DFT results

MgTa2O6 (magnesium tantalate) (P42/mnm, tetragonal) was studied in Boltzmann equation in r2SCAN, where its r2SCAN BTE coherent share of κ_lat at room temperature equals 8.10 %, its lattice thermal conductivity anisotropy ratio κ_max/κ_min at room temperature (BTE, r2SCAN) equals 1.13, its smallest principal value of the lattice thermal conductivity tensor at room temperature from the Boltzmann transport equation with r²SCAN equals 6.26 W m⁻¹ K⁻¹, its mean relative phonon linewidth at room temperature (BTE, r2SCAN) equals 3.10 % and its r2SCAN direction-averaged lattice thermal conductivity κL at room temperature equals 6.78 W m⁻¹ K⁻¹. Cs3FeBr5 (I4/mcm, tetragonal) was studied in r2SCAN+U+rVV10, where its Curie-Weiss temperature θCW equals -0.12 K. TiSnO4 (I41md, tetragonal) was studied in r²SCAN, where its rms vibrational amplitude of titanium in the c direction at 298 K equals 0.059 angstrom, its square root of the mean-square displacement (MSD) of Ti along an axis normal to c at 298 K equals 0.096 angstrom, its rms vibrational amplitude of tin in the c direction at 298 K equals 0.051 angstrom, its square root of the mean-square displacement (MSD) of Sn along an axis normal to c at 298 K equals 0.062 angstrom, its rms vibrational amplitude of oxygen in the c direction at 298 K equals 0.065 angstrom and its square root of the mean-square displacement (MSD) of O along an axis normal to c at 298 K equals 0.076 angstrom. Within r²SCAN, migration of the vanadium interstitial in zinc-blende boron arsenide (q = 0, unpaired electrons: 1) (remark: If the spin changes on the way, to 3 unpaired electrons, the barrier in r2SCAN could be as low as 2.75 eV; If the spin changes on the way, to 3 unpaired electrons, the barrier in HSE06 could be as low as 2.60 eV) is found to have an E_mig for 3D diffusion of 3.06 eV. Sr2NiZn7 (P-4m2, tetragonal) was studied in r²SCAN, where its ε2^inter(0.5 eV) equals 76, its ε2^inter(0.75 eV) equals 48, its ε2^inter(1 eV) equals 35, its ε2^inter(1.25 eV) equals 26, its ε2^inter(1.5 eV) equals 23 and its ε2^inter(2 eV) equals 13. Within r²SCAN, CeNi2Al5 (Immm, orthorhombic) is found to have a number of electrons in occupied 5d states per Ce atom of 2.3, a Ce 5d-band center vs. EF (occupied states) of -2.46 eV, a number of electrons in occupied 4f states per Ce atom of 1.1, a Ce 4f-band center vs. EF (occupied states) of -0.48 eV, a number of electrons in occupied 3d states per Ni atom of 8.9 and a Ni 3d-band center vs. EF (occupied states) of -2.50 eV. Within r2SCAN+rVV10, trigonal Si3N4(10-10) covered by WN(0001) is found to have a shortest nearest-neighbour distance across the interface of 1.94 angstrom and an interfacial dipole of 1.01 eV. Ag2UBr6 (R-3) was studied in r2SCAN+U shifted to the HSE06 gap, where its energy at which direct absorption first reaches 1 per micrometre equals 2.86 eV, its calculated optical absorption onset relative to Eg equals 0.06 eV, its energy at which direct absorption first reaches 10 per micrometre equals 4.17 eV, its coefficient of direct absorption for 589 nm light equals 0.00 per μm and its theoretical maximum power conversion efficiency of a 0.5 μm thick solar cell from direct absorption equals 5.3 %. Within r²SCAN, Ba2V2O7 (P-1) is found to have a valence-band separation Ev1 − Ev2 of 0.06 eV. Within SCAN, Co2SnGe2 (P-3m1, trigonal) (at the lattice parameters of Co2GaGe2) is found to have a density of states N(E) averaged over approximately EF ± 0.2 eV of 0.390 states/eV per atom. Within HSE, cadmium tin phosphide chalcopyrite is found to have an average volume per atom of 25.5 A^3/atom. Within r²SCAN, CaPtAu2Ga4 (R-3m) is found to have a main component Vzz of the EFG tensor at Ca of -0.90 ×10²¹ V/m², an asymmetry parameter of the electric field gradient at Ca of 0.00, a Ca NQCC (absolute value) of 0.890 MHz and a highest Ca NQR frequency of 0.191 MHz. Within r2SCAN+rVV10 with HSE06 band edges, Pnma Ca3SiO(110) on P21/c Ag2SiS3(10-1) is found to have a band offset VBM(film) − VBM(substrate) of 2.90 eV and a band offset CBM(film) − CBM(substrate) of 0.95 eV. When unstrained V2AlC (MAX phase, P63/mmc) is measured, the band gap is 0 eV (a metal, no gap). 211 MAX phase vanadium aluminum carbide (+1.5% [1-100] uniaxial strain) was studied in GGA-PBEsol, where its calculated bandgap equals 0.00 eV. Within r2SCAN+SOC, holes in Ca2Nb2O7 (Fd-3m) is found to have a Seebeck coefficient α for a doping density of 1e+18/cm³ at 600 K of 780 uV/K, a Seebeck coefficient α for a doping density of 1e+19/cm³ at 600 K of 582 uV/K, a Seebeck coefficient α for a doping density of 1e+20/cm³ at 600 K of 384 uV/K and a Seebeck coefficient α for a doping density of 1e+21/cm³ at 600 K of 192 uV/K. Within r2SCAN+U, GaV2O5 (P-1, triclinic) is found to have a shortest V–O distance of 1.75 angstrom and a shortest Ga–O distance of 1.80 angstrom. Ru(0001) covered by HfW2(111) was studied in r2SCAN+rVV10, where its work of separation equals 5.97 J m⁻², its shortest nearest-neighbour distance across the interface equals 2.65 angstrom and its junction contact potential equals -0.08 eV. Be2SnPbPAs3 (P1, triclinic) was studied in HSE, where its ρ_calc equals 5.667 g/cm3, its avg. NN distance rNN equals 2.314 angstrom, its a equals 5.587 angstrom, its lattice parameter b equals 5.588 angstrom, its c lattice constant equals 6.866 angstrom and its average bond length from Sn to its 4 closest atoms equals 2.593 angstrom. Within r²SCAN, Gd6OsO12 (R-3, rhombohedral) is found to have a shortest Os–O distance of 1.94 angstrom and a shortest Gd–O distance of 2.22 angstrom. Within r²SCAN, the (100) face of Ru2Si (Pnma, orthorhombic) (Si termination above Ru) is found to have a directionally averaged tensile surface stress of 2.0 N/m. Within r²SCAN, LaCoHf2N4 (Cmcm, orthorhombic) is found to have an average volume per atom of 12.6 A^3/atom. ordered Mg0.5Zn0.5MnO3 (R3, rhombohedral) (for T = 300 K) was studied in r2SCAN+U, where its 50% thermal conductivity accumulation frequency at 100 nm grain size equals 101 1/cm and its 90% thermal conductivity accumulation frequency at 100 nm grain size equals 280 1/cm. Within r2SCAN+rVV10, K6Na3AlSb4 (P63/mmc, hexagonal) (for T = 300 K) is found to have a force from third-order IFCs as % of that from second-order IFCs at classical thermal displacements of 26, a Γ_4ph as a percentage of Γ_total for heat-carrying phonons of 9 and a Wigner coherence term as a percentage of total κL of 21. the NbN(100)/ML MoS2 junction was studied in r2SCAN+rVV10 with HSE06 band edges (remark: this method failed a lab check: a barrier's change between two contacts, against spectra), where its n-SBH equals 0.268 eV and its p-SBH equals 1.81 eV. Within r2SCAN+rVV10, ordered BeTe0.5Se0.5 (I-42d, tetragonal) is found to have a B0 of 70 GPa. Within r²SCAN, KBaMo6S6 (P-6, hexagonal) is found to have a density of states N(E) averaged over approximately EF ± 0.4 eV of 0.334 states/eV per atom. The (101) face of PrY7V8O32 (I-4, tetragonal) was studied in r²SCAN, where its surface energy γ equals 1.13 J m⁻². RbMgCrF6 (Imma, orthorhombic) was studied in r2SCAN+U shifted to the HSE06 gap, where its long-wavelength refractive index equals 1.44, its electronic dielectric constant equals 2.06, its refractive index at a wavelength of 589 nm equals 1.44, its static electronic birefringence equals 0.009, its birefringence at a wavelength of 589 nm equals 0.009 and its Vd equals 77. Within HSE, MnScBr6 (C2/m, monoclinic) is found to have a maximum absolute local magnetic moment on Mn (atomic-sphere integration) of 4.02 Bohr magnetons. Within r2SCAN with HSE06 band edges, an Al_Si center in BaBe2Si2O7 (Pmn21, orthorhombic) is found to have an E(0/+) - E_VBM of 0.45 eV, an E_CBM - E(0/+) of 7.19 eV, an E(−/0) - E_VBM of 1.56 eV and an E_CBM - E(−/0) of 6.08 eV. LaIr2Sn2 (P21/m, monoclinic) was studied in r²SCAN, where its electronic DOS at the Fermi energy equals 0.64 per eV per atom. A V_S center in Bi2O2S (bismuth oxysulfide) (I4/mmm, tetragonal) was studied in HSE (remark: further charges may be stable; By its imaginary polar vibration the perfect crystal would distort at 0 K, and these numbers are for the undistorted form), where its E(+/2+) - E_VBM equals 1.55 eV, its E_CBM - E(+/2+) equals 0.00 eV, its E(0/+) - E_VBM equals 1.55 eV and its E_CBM - E(0/+) equals 0.00 eV.